Simulation summary

crystal, symmetry, system, functional, remark, result
Y5IrZn4, P4/mmm, "(110) surface, 9.9 Å film", SevenNet-l3i5 (machine-learned potential), -, surface energy 0.7 J/m²
monoclinic Ga2SSeTe(010) slab, Cm, 7.8 Å film, DFT (LDA), doubtful: it includes the strain energy of another functional's geometry, surface energy 0.5 J/m²
monoclinic CaAgSn2Te4, P2/m, -, r²SCAN+rVV10, -, field gradient Vzz (Ag) 0.91 ×10²¹ V/m²; field gradient's asymmetry (Ag) 0.21; field gradient Vzz (Ca) 0.26 ×10²¹ V/m²; field gradient's asymmetry (Ca) 1; quadrupole coupling size (Ca) 0.259 MHz; highest NQR line (Ca) 0.050 MHz
hexagonal ScF3 (scandium fluoride), P6/mmm, -, r²SCAN shifted to the HSE06 gap, -, onset of direct absorption at 1 per μm 9.30 eV; calculated onset above band gap 0.50 eV; onset of direct absorption at 10 per μm 9.36 eV; direct absorption at 589 nm 0.00 per μm; efficiency of an ideal solar cell 0.5 μm thick by direct absorption 0.0 %
rhombohedral RbGdTe2, R-3m, -, r²SCAN+rVV10, -, field gradient Vzz (Rb) -3.30 ×10²¹ V/m²; field gradient's asymmetry (Rb) 0.00; quadrupole coupling size (Rb) 10.7 MHz; highest NQR line (Rb) 5.33 MHz; field gradient Vzz (Gd) 0.86 ×10²¹ V/m²; field gradient's asymmetry (Gd) 0.08
hexagonal Si5C, P-6m2, -3% uniaxial strain along [1-100], PET-OMAD-S (machine-learned potential), without LO-TO splitting, highest zone-center phonon 725 cm⁻¹
orthorhombic Ba2La2Se5, Cmce, -, r²SCAN+rVV10, -, "rms displacement at 298 K (Ba, a) 0.089 Å; rms displacement at 298 K (Ba, b) 0.110 Å; rms displacement at 298 K (Ba, c) 0.110 Å; rms displacement at 298 K (La, a) 0.100 Å; rms displacement at 298 K (La, b) 0.091 Å; rms displacement at 298 K (La, c) 0.089 Å"
tetragonal CsAgCdTe2, I-4m2, -, mTASK, doubtful, hole mass (harmonic mean over directions) 0.668 m_e